Q: What does r2SCAN+rVV10 and r2SCAN give for triclinic C<sub>2</sub>H<sub>5</sub>N<sub>3</sub>NaO<sub>4</sub>PS (P-1)?
A: The electron Fröhlich coupling constant is 6.11, the Fröhlich α (holes) is 14.1 and the average energy of the polar longitudinal-optic modes is 59 meV.

Task: estimate the r2SCAN meta-GGA result for AmTi2O6 (C2/m).
Answer: EFG V<sub>zz</sub> (Ti) -0.85 ×10²¹ V/m², quadrupole asymmetry parameter for titanium 0.38, Ti quadrupolar coupling constant C<sub>Q</sub> (absolute value) 5.10 MHz and highest Ti NQR frequency 1.08 MHz

Q: What does r2SCAN+U ΔSCF, scaled to measurement give for monoclinic La<sub>12</sub>OCl<sub>34</sub> (Pm) (site: La5)?
A: The position of the lowest-energy 4f-5d absorption band of trivalent cerium is 3.52 eV and the 5d-to-4f radiative transition energy of trivalent cerium is 3.40 eV.

Task: estimate the DFT (PBEsol) result for tetragonal VRh<sub>4</sub>Pt<sub>4</sub> (I4/mmm).
Answer: bulk modulus B<sub>0</sub> 288 GPa

Task: estimate the r2SCAN meta-GGA result for monoclinic Na<sub>2</sub>BePH (P2<sub>1</sub>/m).
Answer: mean net atomic charge of Na from Bader analysis 0.83 e, mean net atomic charge of Be from Bader analysis 1.58 e, mean net atomic charge of P from Bader analysis -2.35 e and mean net atomic charge of H from Bader analysis -0.89 e

Task: estimate the DFT-LDA result for orthorhombic ordered Mg<sub>0.5</sub>Zn<sub>0.5</sub> (Cmmm).
Answer: density of states within about 0.4 eV of the Fermi energy 0.316 states/eV per atom, unscreened plasma energy averaged over polarisation directions 7.980 eV and direction-averaged ρλ 9.207 10⁻¹⁶ Ω m²

Task: estimate the r2SCAN meta-GGA result for Y3GaAl3 (Imm2).
Answer: magnetic moment per atom 0.13 μB per atom

Q: What does HSE06 + spin-orbit coupling give for CB electrons in orthorhombic Na<sub>2</sub>AgAs (Cmcm)?
A: The (S²σ/τ)_max at T = 300 K subject to abs(S) ≥ 100 μV/K is 7.2 ×10¹⁰ W/(m K² s).

Q: What does r2SCAN meta-GGA give for triclinic Be<sub>2</sub>Zn<sub>7</sub>As<sub>6</sub> (P-1)?
A: The modulus of rigidity (G) is 35 GPa and the modulus of elasticity in tension is 90 GPa.

Task: estimate the r2SCAN+rVV10 result for orthorhombic CsNa<sub>2</sub>TeCl (Cmcm).
Answer: Cl quadrupolar coupling constant C<sub>Q</sub> (absolute value) 4.03 MHz and highest Cl NQR frequency 2.08 MHz

Q: What does r2SCAN meta-GGA give for tetragonal ScNiPt<sub>4</sub>Ga<sub>2</sub> (P4/mmm)?
A: The cell volume per atom is 14.7 Å3/atom.

Task: estimate the PET-OMat-S (machine-learned potential) result for tetragonal LiSbO<sub>2</sub> (P4/nmm).
Answer: cell volume per atom 14.0 Å3/atom

Task: estimate the r2SCAN+rVV10 with HSE06 band edges result for the Fm-3m Cu (111)/Pnma SrCaGe (100) interface (remark: this method failed a lab check: a barrier's change between two metals on one substrate).
Answer: Schottky barrier height for electrons 0.637 eV and Schottky barrier height for holes 0.219 eV

Q: What does r2SCAN meta-GGA give for orthorhombic Tm<sub>3</sub>InS<sub>6</sub> (Pnnm)?
A: The first-neighbor distance r(In–S) is 2.45 Å and the first-neighbor distance r(Tm–S) is 2.68 Å.

Task: estimate the r2SCAN meta-GGA result for monoclinic NiMn<sub>2</sub>Se<sub>4</sub> (C2/m).
Answer: elastic stiffness C44 26.9 GPa, elastic stiffness C55 32.1 GPa, elastic stiffness C66 29.6 GPa, elastic stiffness C15 -6.5 GPa, elastic stiffness C25 0.7 GPa and elastic stiffness C35 -0.9 GPa

Q: What does r2SCAN meta-GGA give for a (102)-oriented tetragonal LiCu<sub>2</sub>TaSe<sub>4</sub> surface (P-42m)?
A: The surface energy γ is 0.39 J m-2.

Task: estimate the r2SCAN meta-GGA result for tetragonal Co<sub>2</sub>BeSi (P4/mmm).
Answer: energy gain of the FM state over the most stable alternative spin configuration -12.1 meV per magnetic atom

Task: estimate the r2SCAN+rVV10 result for monoclinic AgAtCl<sub>2</sub> (C2/m).
Answer: cell volume per atom 28.0 Å3/atom

Q: What does r2SCAN meta-GGA give for triclinic Na<sub>3</sub>LiTeO<sub>5</sub> (P-1)?
A: The E_above_hull is 0.0 meV/atom, the E<sub>coh</sub> per atom is 3.88 eV/atom, the mass density is 4.03 g/cc and the formation energy with SOC is -1.749 eV/atom.

Task: estimate the r2SCAN meta-GGA result for a Fe<sub>Rh</sub> center in cubic Rh<sub>3</sub>Pt (Pm-3m) (1 in 24).
Answer: density of states within about 0.4 eV of the Fermi energy 1.339 states/eV per atom, spin polarisation near the Fermi level 1.63 % and highest spin moment of any atom 3.421 μB

Q: What does r2SCAN+rVV10 give for RuV2Te6 (C2/c)?
A: The total DOS at the Fermi energy calculated with SOC is 0.29 per eV per atom.

Q: What does r2SCAN meta-GGA give for hexagonal CaLaPd<sub>4</sub>Al<sub>2</sub> (P-6m2)?
A: The wavelength of the reflectance dip is 480 nm and the reflectance at the dip is 37 %.

Q: What does r2SCAN meta-GGA give for SrAu2(SO4)4 (Fddd)?
A: The ε<sub>inf</sub> is 2.94, the ionic dielectric constant is 2.63, the index of refraction (n) is 1.71, the n<sub>max</sub> − n<sub>min</sub> is 0.408, the reflectivity below the band gap is 0.069 and the high-frequency polarizability α<sub>∞</sub> is 34.8 Å³ per formula unit.

Q: What does HISS give for a Pt<sub>Pd</sub> center in a sheet of FePd<sub>2</sub>O<sub>6</sub> (1 in 8) (remark: doubtful: the result may owe much to the strain of another method's geometry)?
A: The M<sub>tot</sub> per cell is 10 μB and the highest spin moment of any atom is 3.539 μB.